Simulation summary

compound; theory; remark; log10 of the doping limit per cm³
CuGaSe2, doped with 10^20.2 cm⁻³ Be, grown at 950 °C with anion share 1 and copper share 1 and 10^0 bar of hydrogen, annealed at 600 °C; HSE (33% exact exchange) defect energies in mass action; in holes, at the solubility limit; 20.20
Si, doped with 10^19.8 cm⁻³ B, grown at 900 °C; VASP (PBEsol); in holes, at the solubility limit; 19.70
CdTe, doped with 10^17.3 cm⁻³ As, grown at 500 °C with anion share 0.1; VASP (PBEsol with hybrid band edges); in holes, at the solubility limit; 16.68
BP doped to 10^20.35 cm⁻³ with silicon, grown at 1100 °C in 10^−1 bar of hydrogen with the anion chemical potential a fraction 0.5 of the way from the anion-poor to the anion-rich limit, and subsequently annealed at 700 °C; VASP (PBEsol with hybrid band edges); in holes, at the solubility limit; 17.94
zinc-doped GaSb with a dopant concentration of 10^17.6 cm⁻³, grown at 500 °C and anion share 0.55; HSE (33% exact exchange) defect and phase energies with PBEsol corrections in mass action; in holes, at the solubility limit; 20.38
GaSe, doped with 10^18 cm⁻³ Zn, grown at 900 °C with anion share 0.8; VASP (PBEsol with hybrid band edges); in holes, at the solubility limit; 15.47
BP, doped with 10^19 cm⁻³ Be and 10^18.5 cm⁻³ N, grown at 975 °C with anion share 0.5; our DFT code (r2SCAN); in holes, at the solubility limit; 14.81
BAs, doped with 10^17.9 cm⁻³ Ge, grown at 700 °C with anion share 0.9; VASP (PBEsol); in holes, at the solubility limit; 17.85
GaSb, doped with 10^18.1 cm⁻³ Ge, grown at 520 °C with anion share 0; our DFT code (r2SCAN); in holes, at the solubility limit; 20.61
4H-SiC with aluminum doping of 10^17 cm⁻³ for a growth temperature of 1500 °C and an anion share of 1; HSE06 defect energies in mass action; in holes, at the solubility limit; 18.08
InSe, doped with 10^17.95 cm⁻³ Cd, grown at 650 °C with anion share 1; HSE06 defect energies in mass action; in holes, at the solubility limit; 16.53
50% ZnTe-alloyed CdTe:Li (N_Li = 10^20.7 cm⁻³, T_growth = 1000 °C, anion share = 1); VASP (PBEsol); in holes, at the solubility limit; 20.35
cubic BN doped with beryllium to a concentration of 10^19.2 cm⁻³ and annealed at 575 °C after growth at 825 °C, anion share 1 and a hydrogen pressure of 10^−3.5 bar; VASP (PBEsol); "hydrogen from H2 or its compound with the anion, whichever gives it the lower chemical potential; in holes, at the solubility limit"; 17.12
WSe2, doped with 10^20.65 cm⁻³ Ta, grown at 500 °C with anion share 0.6; VASP (PBEsol with hybrid band edges); in holes, at the solubility limit; 19.70
GaAs doped to 10^20.55 cm⁻³ with beryllium, grown at 1000 °C in 10^−1 bar of hydrogen with the anion chemical potential a fraction 0.75 of the way from the anion-poor to the anion-rich limit, and subsequently annealed at 550 °C; VASP (PBEsol with hybrid band edges); in holes, at the solubility limit; 20.33
WS₂ doped to 10^20.7 cm⁻³ with tantalum, grown at 1100 °C in 10^−4 bar of hydrogen with the anion chemical potential a fraction 1 of the way from the anion-poor to the anion-rich limit, and subsequently annealed at 600 °C; VASP (PBEsol with hybrid band edges); "hydrogen from H2 or its compound with the anion, whichever gives it the lower chemical potential; in holes, at the solubility limit"; 19.57
4H-SiC, doped with 10^18.5 cm⁻³ Ga, grown at 2200 °C with anion share 0.8; VASP (PBEsol with hybrid band edges); in holes, at the solubility limit; 15.70
15% WSe₂-alloyed WS₂:Nb (N_Nb = 10^20.6 cm⁻³, T_growth = 900 °C, anion share = 0.7); VASP (PBEsol with hybrid band edges); in holes, at the solubility limit; 19.89
15% WS₂-alloyed MoS₂:P (N_P = 10^17.95 cm⁻³, T_growth = 650 °C, anion share = 0.67); VASP (PBEsol with hybrid band edges); in holes, at the solubility limit; 15.81
GaP, doped with 10^18.95 cm⁻³ Be, grown at 1000 °C with anion share 0; our DFT code (r2SCAN); in holes, at the solubility limit; 19.62
SnO, doped with 10^18.85 cm⁻³ Na, grown at 295 °C with anion share 1 and 10^−2.5 bar of hydrogen, annealed at 275 °C; our DFT code (r2SCAN); "hydrogen from H2 or its compound with the anion, whichever gives it the lower chemical potential; in holes, at the solubility limit"; 19.42
CdTe, doped with 10^17.9 cm⁻³ P, grown at 700 °C with anion share 0.1; VASP (PBEsol); in holes, at the solubility limit; 19.23
solid solution of 50 mol% WS₂ in MoS₂, Nb-doped at a level of 10^20.63 cm⁻³, grown under hydrogen (10^−3.5 bar, 900 °C, anion share 0.4) and thermally annealed at 425 °C; our DFT code (r2SCAN); "hydrogen from H2 or its compound with the anion, whichever gives it the lower chemical potential; in holes, at the solubility limit"; 20.46
WS2 with 20% MoS2, doped with 10^20.6 cm⁻³ Nb, grown at 1000 °C with anion share 0.8; our DFT code (r2SCAN); in holes, at the solubility limit; 20.81